| compound | space group | theory | result |
|---|---|---|---|
| TaMnRh₂ | No. 139 | DFT (r2SCAN) | 5d-projected local density of states at the Fermi level per eV per tantalum atom 0.28; 3d-projected local density of states at the Fermi level per eV per manganese atom 0.13; 4d-projected local density of states at the Fermi level per eV per rhodium atom 0.14 |
| YPdPtIn | No. 164 | DFT (r2SCAN) | 4d-projected local density of states at the Fermi level per eV per yttrium atom 0.67; 4d-projected local density of states at the Fermi level per eV per palladium atom 0.20; 5d-projected local density of states at the Fermi level per eV per platinum atom 0.19; 5s-projected local density of states at the Fermi level per eV per indium atom 0.048; 5p-projected local density of states at the Fermi level per eV per indium atom 0.79 |
| RhAuSb₄ | No. 14 | DFT (r2SCAN) | 4d-projected local density of states at the Fermi level per eV per rhodium atom 0.11; 5d-projected local density of states at the Fermi level per eV per gold atom 0.040; 5s-projected local density of states at the Fermi level per eV per antimony atom 0.020; 5p-projected local density of states at the Fermi level per eV per antimony atom 0.23 |
| YbPtIn₂ | No. 63 | DFT (r2SCAN) | 5d-projected local density of states at the Fermi level per eV per ytterbium atom 0.38; 4f-projected local density of states at the Fermi level per eV per ytterbium atom 1.43; 5d-projected local density of states at the Fermi level per eV per platinum atom 0.19; 5s-projected local density of states at the Fermi level per eV per indium atom 0.045; 5p-projected local density of states at the Fermi level per eV per indium atom 0.40 |
| Y₈P₃SeS₄ | No. 166 | DFT (r2SCAN) | 4d-projected local density of states at the Fermi level per eV per yttrium atom 0.48; 3p-projected local density of states at the Fermi level per eV per phosphorus atom 0.057; 4p-projected local density of states at the Fermi level per eV per selenium atom 0.066; 3p-projected local density of states at the Fermi level per eV per sulfur atom 0.058 |
| YBi₂TaO₈ | No. 65 | DFT (r2SCAN) | 4d-projected local density of states at the Fermi level per eV per yttrium atom 0.034; 6s-projected local density of states at the Fermi level per eV per bismuth atom 0.35; 6p-projected local density of states at the Fermi level per eV per bismuth atom 0.010; 5d-projected local density of states at the Fermi level per eV per tantalum atom 0.10; 2p-projected local density of states at the Fermi level per eV per oxygen atom 0.22 |
| Sc2Ru3Ga | R-3m | DFT (r2SCAN) | 3d-projected local density of states at the Fermi level per eV per scandium atom 0.51; 4d-projected local density of states at the Fermi level per eV per ruthenium atom 0.61; 4s-projected local density of states at the Fermi level per eV per gallium atom 0.061; 4p-projected local density of states at the Fermi level per eV per gallium atom 0.27 |
| Cu2As | P4/nmm | DFT (r2SCAN) | 3d-projected local density of states at the Fermi level per eV per copper atom 0.15; 4s-projected local density of states at the Fermi level per eV per arsenic atom 0.026; 4p-projected local density of states at the Fermi level per eV per arsenic atom 0.54 |
| Y4C2BiS | P-6m2 | DFT (r2SCAN) | 4d-projected local density of states at the Fermi level per eV per yttrium atom 0.21; 2p-projected local density of states at the Fermi level per eV per carbon atom 0.011; 6s-projected local density of states at the Fermi level per eV per bismuth atom 0.011; 6p-projected local density of states at the Fermi level per eV per bismuth atom 0.34; 3p-projected local density of states at the Fermi level per eV per sulfur atom 0.009 |
| Hf₂CoIr | No. 225 | DFT (r2SCAN) | 5d-projected local density of states at the Fermi level per eV per hafnium atom 0.28; 3d-projected local density of states at the Fermi level per eV per cobalt atom 0.11; 5d-projected local density of states at the Fermi level per eV per iridium atom 0.15 |
| YScNiZn | No. 216 | DFT (r2SCAN) | 4d-projected local density of states at the Fermi level per eV per yttrium atom 0.60; 3d-projected local density of states at the Fermi level per eV per scandium atom 0.60; 3d-projected local density of states at the Fermi level per eV per nickel atom 0.45; 3d-projected local density of states at the Fermi level per eV per zinc atom 0.010 |
| TmAu₃Al₇ | No. 167 | DFT (r2SCAN) | 5d-projected local density of states at the Fermi level per eV per thulium atom 0.27; 5d-projected local density of states at the Fermi level per eV per gold atom 0.035; 3p-projected local density of states at the Fermi level per eV per aluminum atom 0.16 |